DFT-LDA run on ordered Si0.5Ge0.5 (P3m1) finished: volume of the conventional unit cell (10 atoms) = 205.7 Å³
hybrid DFT (HSE06) run on Mg3Au2InGe3 (Cm) finished: unit cell volume = 367.0 Å³, number of formula units Z = 2
DFT (r2SCAN) run on CsKFe2O4 (P21) finished: unit cell volume = 272.6 Å³, number of formula units Z = 2, volume per atom = 17.04 Å³
DFT (r2SCAN) run on Sr2MgGa2As4 (C2/m) finished: cell volume V = 433.2 Å³, number of formula units Z = 2
DFT (r2SCAN) run on FeIn (P6/mmm) finished: volume of the conventional unit cell (Z = 3) = 111.4 Å³, volume per atom = 18.57 Å³
TPSS run on PbSn2Mg2Te5 (I4mm) finished: volume of the unit cell = 619.6 Å³, number of atoms in the cell = 20
DFT (r2SCAN) run on TiCd3 (P6_3/mmc) finished: unit-cell volume = 161.8 Å³, number of atoms in the cell = 8, volume per atom = 20.22 Å³
DFT (r2SCAN) run on Hf6CuIn2 (P-62m) finished: unit-cell volume = 188.6 Å³, number of atoms in the cell = 9
AM05 run on AgAl7 (P4/mmm) finished: unit cell volume = 129.5 Å³, number of formula units Z = 1, volume per atom = 16.19 Å³
DFT (r2SCAN) run on Mg3Ir2In2 (R-3m) finished: unit-cell volume (hexagonal axes) = 392.9 Å³, number of formula units Z = 3
DFT (r2SCAN) run on Ga2Al2N3P (Cmm2) finished: unit cell volume = 207.4 Å³, number of formula units Z = 2
r2SCAN+rVV10 run on SmCrB4 (Pbam) finished: cell volume V = 244.3 Å³, number of formula units Z = 4
DFT (r2SCAN) run on NbPdZn2 (P4/mmm) finished: unit-cell volume (Z = 1) = 61.16 Å³, volume per atom = 15.29 Å³
PET-OMat-S (machine-learned potential) run on Co2SnWO7 (Cm) finished: conventional cell volume = 313.8 Å³, number of atoms in the cell = 22
DFT (PBEsol) run on Cd2Zn2S3Te (Pmmm) finished: cell volume V = 159.7 Å³, number of formula units Z = 1
DFT (PBEsol) run on ordered Zn0.75Cd0.25O (Pm-3m) finished: unit cell volume (8 atoms) = 85.27 Å³
DFT (r2SCAN) run on AlIn4GaP4As2 (Cm) finished: unit cell volume = 593.7 Å³, number of atoms in the cell = 24
DFT (PBE) run on orthorhombic TiNiSi (Pnma) finished: unit cell volume (12 atoms) = 158.7 Å³
r2SCAN+rVV10 run on NbO2I (Cm) finished: unit-cell volume (Z = 2) = 174.6 Å³, volume per atom = 21.82 Å³
DFT (r2SCAN) run on Fe3CoSi4 (R3) finished: unit cell volume (hexagonal axes, 24 atoms) = 259.0 Å³, volume per atom = 10.79 Å³
PBEsol+D3 run on wurtzite gallium(III) arsenide (P6_3mc) finished: volume of the conventional unit cell = 90.57 Å³, number of formula units Z = 2, volume per atom = 22.64 Å³
GFN1-xTB (tight binding) run on GaIn3N3As (P3m1) finished: cell volume = 144.2 Å³, number of atoms in the cell = 8, volume per atom = 18.02 Å³
DFT (PBEsol) run on holmium bismuthide (HoBi) (Fm-3m) (remark: not the ground state) finished: unit cell volume (Z = 4) = 245.7 Å³
PBE+U run on NaNi3O2F6 (P2_1/c) finished: volume of the conventional unit cell = 280.6 Å³, number of formula units Z = 2